Simulation summary

Lu₂RhIr in Fm3̄m by DFT (LDA) -> unit cell volume 281.4 Å³, number of atoms in the cell 16
BaCoN in P6₃/mmc by DFT-r2SCAN -> unit cell volume 144.5 Å³, number of formula units Z 2
KCN in Cmc21 by DFT-r2SCAN -> unit cell volume (Z = 4) 196.6 Å³
RbAu (rubidium auride) in Fm3̄m by SevenNet-0 (machine-learned potential) -> unit cell volume 377.7 Å³, number of atoms in the cell 8, volume per atom 47.22 Å³
W in Im-3m by DFT-r2SCAN -> unit cell volume 31.81 Å³, number of atoms in the cell 2
CuAgTi₃TeP₆O₂₄ in R3 by DFT-PBEsol -> unit cell volume (hexagonal axes, 108 atoms) 1407 Å³
Sr₂ZnTeO₆ in C2/m by DFT-r2SCAN -> unit cell volume (Z = 2) 251.0 Å³, volume per atom 12.55 Å³
GaAl3PAs3 in Amm2 by GFN1-xTB (tight binding) -> unit cell volume 351.5 Å³, number of formula units Z 2
MgTiO₃ (magnesium titanate) in P4mm by MACE-MPA-0+D3(BJ) (machine-learned potential) -> unit cell volume 63.12 Å³, number of atoms in the cell 5
BiCu₃S₃ in R3̄ by DFT-PBEsol -> unit cell volume (hexagonal axes, Z = 6) 754.2 Å³, volume per atom 17.96 Å³
GaB3N3P in Pmm2 by PBE+D3(BJ) -> unit cell volume (Z = 1) 92.95 Å³
LiNbRhTl in F4̄3m by WC -> unit cell volume (Z = 4) 254.3 Å³, volume per atom 15.89 Å³
MgGeTeO6 in P42nm by r2SCAN+rVV10 -> unit cell volume 183.8 Å³, number of atoms in the cell 18
FrRbAg₂Te₂ in P3̄m1 by PET-MAD-S 1.6+D3(BJ) (machine-learned potential) -> unit cell volume (Z = 1) 215.5 Å³, volume per atom 35.92 Å³
RbMnIBr₂ in P2₁/m by r2SCAN+U+rVV10 -> unit cell volume 355.2 Å³, number of formula units Z 2, volume per atom 35.52 Å³
MgCuO2 in P-6m2 by DFT-r2SCAN -> unit cell volume (4 atoms) 43.23 Å³
211 MAX phase vanadium aluminum carbide by DFT (LDA) -> unit cell volume 91.61 Å³, number of atoms in the cell 8, volume per atom 11.45 Å³
Mn₅Al in Cmmm by DFT-PBEsol -> unit cell volume (12 atoms) 132.7 Å³, volume per atom 11.06 Å³
Sc2InN3 in Immm by PET-MAD-S 1.6 (machine-learned potential) -> unit cell volume 141.2 Å³, number of formula units Z 2
SrO₄Cl₂ in Ccce by HSE06+D3 -> unit cell volume (Z = 4) 460.9 Å³
K13Na2Te in P-3m1 by DFT-r2SCAN -> unit cell volume (16 atoms) 1129 Å³
CaPt₂GaGe in I4mm by PET-OMat-S (machine-learned potential) -> unit cell volume 190.0 Å³, number of atoms in the cell 10, volume per atom 19.00 Å³
CoSn₂ (cobalt distannide) in I4/mcm by SCAN+rVV10 -> unit cell volume 212.9 Å³, number of atoms in the cell 12, volume per atom 17.74 Å³
YAu₂Zn₃ in P6/mmm by r2SCAN+rVV10 -> unit cell volume (6 atoms) 105.9 Å³, volume per atom 17.64 Å³
Hf₃TiC₄ in Cmmm by SOGGA -> unit cell volume 185.6 Å³, number of formula units Z 2
C₁₅H₉NO₄S in P1̄ by r2SCAN+rVV10 -> unit cell volume (Z = 2) 612.0 Å³, volume per atom 10.20 Å³
PdNiIn₂ in Fm3̄m by BEEF-vdW -> unit cell volume (Z = 4) 277.5 Å³
La₃Pt₂In₃ in P6̄2m by PET-OMat-S (machine-learned potential) -> unit cell volume (8 atoms) 214.9 Å³
Ba3Mn2O8 in R-3m by r2SCAN+U -> unit cell volume (hexagonal axes) 607.2 Å³, number of formula units Z 3, volume per atom 15.57 Å³
ZrCuSiAs in P4/nmm by DFT-PBEsol -> unit cell volume 126.0 Å³, number of formula units Z 2
SrV₂P₄O₁₄ in P1̄ by PET-OMat-S+D3(BJ) (machine-learned potential) -> unit cell volume (Z = 1) 261.8 Å³
UFe₂Ge₂ in I4/mmm by DFT-r2SCAN -> unit cell volume (10 atoms) 169.8 Å³